{"formula": "trigonal KTlMoCl6", "sg": "P-31c", "xc": "r2SCAN+U+rVV10", "E above hull [meV per atom]": 87, "mass per unit volume [g cm⁻³]": 3.34, "ΔH_f (incl. SOC) [eV atom⁻¹]": -1.327}
{"formula": "orthorhombic Nd7VO4Se8", "sg": "Pbam", "xc": "r²SCAN", "remark": "4f levels left out", "E above hull [meV per atom]": 0.0, "mass per unit volume [g cm⁻³]": 6.36, "total moment (4f moments not included) [μB per formula unit]": 2}
{"formula": "monoclinic Cs3PrTm2Se6", "sg": "C2/m", "xc": "r2SCAN+rVV10", "remark": "4f levels left out", "E above hull [meV per atom]": 8, "mass per unit volume [g cm⁻³]": 5.81}
{"formula": "InTa(PO4)2(SO4)", "sg": "Cc", "xc": "r²SCAN", "E above hull [meV per atom]": 40, "cohesive energy (E_coh) [eV atom⁻¹]": 5.43, "mass per unit volume [g cm⁻³]": 3.88, "ΔH_f (incl. SOC) [eV atom⁻¹]": -2.244}
{"formula": "BiInS2", "sg": "R3m", "xc": "r2SCAN+rVV10", "E above hull [meV per atom]": 181, "cohesive energy (E_coh) [eV atom⁻¹]": 3.24, "mass per unit volume [g cm⁻³]": 6.02, "ΔH_f (incl. SOC) [eV atom⁻¹]": -0.322}
{"formula": "cubic rubidium tetrathioarsenate", "sg": "I-43m", "xc": "r2SCAN+rVV10", "E above hull [meV per atom]": 51, "cohesive energy (E_coh) [eV atom⁻¹]": 3.25, "mass per unit volume [g cm⁻³]": 3.11}
{"formula": "BiSnF7", "sg": "P21/c", "xc": "r²SCAN", "E above hull [meV per atom]": 0.0, "cohesive energy (E_coh) [eV atom⁻¹]": 3.98, "mass per unit volume [g cm⁻³]": 5.48, "ΔH_f (incl. SOC) [eV atom⁻¹]": -2.605}
{"formula": "monoclinic KTlPb2Cl8", "sg": "P2/m", "xc": "r2SCAN+rVV10", "E above hull [meV per atom]": 65, "cohesive energy (E_coh) [eV atom⁻¹]": 3.04, "mass per unit volume [g cm⁻³]": 4.26, "ΔH_f (incl. SOC) [eV atom⁻¹]": -1.319}